Within HSE12, B2 PdCu is found to have an average DOS within approximately ±0.4 eV of the Fermi level of 0.200 states/eV per atom.
Mg2SeS (P3m1, trigonal) was studied in hybrid DFT (HSE06), where its calculated Eg^dir equals 3.90 eV and its calculated band gap with SOC equals 3.77 eV.
MgCdSe2 (P3m1, trigonal) was studied in r²SCAN+rVV10, where its spontaneous polarization Ps equals 49.9 μC cm⁻², its upper limit of the energy barrier to polarisation reversal equals 78.1 meV atom⁻¹, its polar double-well depth (upper bound) equals 78.1 meV atom⁻¹, its upper limit on the intrinsic ferroelectric switching field Esw equals 25.1 MV/cm and its energy difference ΔE (non-polar reference minus polar structure) equals 78.1 meV atom⁻¹.
Within r²SCAN+U, Ba2CeTaO6 (C2/m, monoclinic) is found to have an E above hull of 0.0 meV atom⁻¹ and a crystal density of 7.19 g/cm³.
Experimentally, ScSb (Fm-3m) has a bulk modulus of 58 GPa. rock-salt ScSb (Fm-3m) was studied in r²SCAN+rVV10, where its shear modulus μ equals 42.1 GPa, its Young's modulus equals 106 GPa, its Poisson's coefficient ν equals 0.26, its crystal density equals 5.50 g/cm³, its B equals 72.8 GPa and its universal anisotropy factor AU equals 1.1.
Within r²SCAN+rVV10, C14H17N5O (P-1, triclinic) is found to have a mean Bader basin volume V_Bader of C of 9.0 Å³, a mean Bader basin volume V_Bader of H of 6.7 Å³, a mean Bader basin volume V_Bader of O of 12.5 Å³ and a mean Bader basin volume V_Bader of N of 13.5 Å³.
As2Se2S (C2/m, monoclinic) was studied in HSE06+SOC, where its undoped thermopower S at 600 K with relaxation time inversely proportional to the DOS equals -837 μV K⁻¹ and its undoped thermopower S at 900 K with relaxation time inversely proportional to the DOS equals -584 μV K⁻¹.
Within DFT (PBEsol), Sr2PCl (R-3m, rhombohedral) (lattice parameters set to Ba2PCl values) is found to have an average distance from each atom to its closest neighbor of 3.157 Å and an average distance from the Sr site to its 6 nearest neighbors of 3.247 Å.
Within DFT (r2SCAN), LaPdCu4 (P-6m2) is found to have a resistivity–mean free path product along the worst axis of 20.6 ×10⁻¹⁶ Ω m².
Within HSE06+BSE, Sr2LaNbO6 (C2/m, monoclinic) (remark: doubtful) is found to have a binding energy Eb of the lowest-energy direct exciton of 0.827 eV, a lowest bright exciton energy of 4.324 eV and a RI at 589 nm (incl. excitons) of 2.190.
BaPd2Ga (P6_3/mmc, hexagonal) was studied in DFT (r2SCAN), where its orbital-resolved DOS at EF for Ba 5d (eV⁻¹ per Ba atom) equals 0.48, its orbital-resolved DOS at EF for Pd 4d (eV⁻¹ per Pd atom) equals 0.20, its orbital-resolved DOS at EF for Ga 4s (eV⁻¹ per Ga atom) equals 0.060 and its orbital-resolved DOS at EF for Ga 4p (eV⁻¹ per Ga atom) equals 0.59.
Within r²SCAN+D3(BJ), C12H12N2Te2 (P-1, triclinic) (uniaxial [001] strain of +2.4%) is found to have a length of lattice vector a of 6.741 Å, a unit-cell parameter b of 7.495 Å, a unit-cell edge length c of 7.849 Å, a crystal density of 2.298 g/cm³, an average distance from each atom to its closest neighbor of 1.218 Å and a distance from hydrogen to the closest atom in its first coordination shell of 1.082 Å.
MnPd3O6 (Cmmm, orthorhombic) was studied in r²SCAN+U, where its shear modulus μ equals 68 GPa and its Young's modulus equals 184 GPa.
Li3PuS3 (R-3) was studied in DFT (r2SCAN), where its enthalpy of formation equals -1.72 eV per atom.
Within DFT (r2SCAN), LaCo6As4 (P-6m2, hexagonal) is found to have a resistivity–mean free path product along the worst axis of 57.1 ×10⁻¹⁶ Ω m².
Within r²SCAN+rVV10, TlInAl2Br8 (R-3, rhombohedral) is found to have a per-atom electron population of the occupied Tl(6s) states of 2.0, a centre of gravity of the occupied Tl 6s states with respect to the top of the valence band of -3.96 eV, a per-atom electron population of the occupied Tl(6p) states of 0.6, a per-atom electron population of the occupied In(5s) states of 2.0, a centre of gravity of the occupied In 5s states with respect to the top of the valence band of -1.99 eV and a per-atom electron population of the occupied In(5p) states of 0.7.
Within r²SCAN+U shifted to the HSE06 gap, CaMn(PO4)2 (C2/m, monoclinic) is found to have a lowest photon energy with direct absorption coefficient α_dir ≥ 1 μm⁻¹ of 3.21 eV, a calculated E_onset − Eg of 0.12 eV, a lowest photon energy with direct absorption coefficient α_dir ≥ 10 μm⁻¹ of 3.53 eV, a direct optical absorption coefficient α at λ = 589 nm of 0.00 per μm and an ideal PCE at 0.5 μm absorber thickness (direct transitions only) of 2.8 %.
TlMgSbCl6 (P312, trigonal) was studied in hybrid DFT (HSE06), where its calculated Eg^dir equals 3.92 eV, its calculated band gap with SOC equals 3.59 eV and its calculated minimum direct band gap with spin-orbit coupling equals 3.79 eV.
Within DFT (r2SCAN), Er2O2(CN2) (P-3m1, trigonal) (remark: without LO-TO splitting) is found to have a maximum zone-center phonon frequency (no LO-TO splitting) of 2140 1/cm.
Interstitial Ag in Ag2SiO3 (P212121) was studied in hybrid DFT (HSE06), where its (+/0) thermodynamic transition level above the valence band edge equals 1.93 eV and its (+/0) thermodynamic transition level below the conduction band edge equals 0.09 eV.
La2IrGe3 (Fmmm) was studied in DFT (r2SCAN), where its resistivity–mean free path product along the worst axis equals 58.3 ×10⁻¹⁶ Ω m².
Within r²SCAN+rVV10, KAgS2 (C2/c, monoclinic) is found to have a me* (DOS) of 1.1 m_e, a CB effective density of states at 300 K of 3e+19 cm⁻³, a ΔE to next CB of 0.74 eV, an effective hole mass of 0.85 m_e, a density of states effective mass of holes of 1.4 m_e and a valence-band effective DOS at 300 K of 4.1e+19 cm⁻³.
KAsSe2 (Cc, monoclinic) (structure from r2SCAN with the rVV10 vdW correction) was studied in CAM-B3LYP, where its calculated band gap equals 4.89 eV.
F_Se in Ag2BeGeSe4 (I-4, tetragonal) was studied in r²SCAN with HSE06 band edges, where its zero-phonon transition energy for electron capture by the q = 0 defect equals 0.86 eV, its relaxation energy for electron capture in charge state 0 equals 0.57 eV, its ⟨ħω⟩ (e⁻ capture, initial q = 0) equals 28 meV, its lower bound on the Huang–Rhys factor S for electron capture in charge state 0 equals 20.3 and its classical barrier height Eb for radiationless electron capture at defect charge 0 equals 0.04 eV.
Ag(111) deposited on TeO2(101) was studied in r²SCAN+rVV10, where its minimum distance across the interface d_min equals 2.45 Å and its interface dipole Δ equals 0.29 eV.
Sr2PdPtN2 (Pmmm) was studied in DFT (r2SCAN), where its calculated band gap with SOC equals 0.00 eV.
Within r²SCAN with HSE06 band edges, a TiGe2 contact on AlGaSb2(001) (remark: this method failed a lab check: a barrier's change between two contacts on one III–V crystal; this method failed a lab check: a barrier's change between two nitrides or other such compounds on Si or Ge) is found to have a Schottky barrier Φn of 0.430 eV and a Schottky barrier Φp of 0.418 eV.
Within r²SCAN+rVV10, (GeO2)0.5(SiO2)0.5 glass (remark: a learned potential made the glass) is found to have a mass per unit volume of 2.931 g/cm³, a Young's modulus of 55.790 GPa, an average cation coordination number of 4.020, an average bond distance of 1.685 Å and a formation energy relative to the pure elements of -2.341 eV per atom.
InNiGaF6 (P312) was studied in HISS, where its effective mass of electrons equals 0.93 m_e.
Electrons as charge carriers in Sc2(CO3)3 (I2_13, cubic) was studied in r²SCAN+SOC (remark: The electrons are so heavy that they may hop rather than move in bands, which the calculation assumes), where its thermopower at 600 K for a doping level of 1e+18 cm⁻³ equals -869 μV K⁻¹, its thermopower at 600 K for a doping level of 1e+19 cm⁻³ equals -671 μV K⁻¹, its thermopower at 600 K for a doping level of 1e+20 cm⁻³ equals -472 μV K⁻¹ and its thermopower at 600 K for a doping level of 1e+21 cm⁻³ equals -274 μV K⁻¹.
PtAl5 (P-3m1) was studied in vdW-DF-cx (remark: without LO-TO splitting), where its maximum zone-center phonon frequency (no LO-TO splitting) equals 356 1/cm.
Within DFT (r2SCAN), CePtIn (P-62m, hexagonal) is found to have a mean force-constant self-term for Ce of 92 N/m, a mean force-constant self-term for Pt of 77 N/m and a mean force-constant self-term for In of 99 N/m.